With dielectric-dependent PBE0, we obtain for a film of a-Ga₀.₇Ba₀.₃O₁.₃₅ on Si (remark: a learned potential made the glass; this method failed its lab check) a calculated insulator band gap of 5.065 eV.
With dielectric-dependent PBE0, we obtain for a film of a-CaO on 1L-WS₂ (remark: a learned potential made the glass; this method failed its lab check) a calculated insulator band gap of 4.768 eV.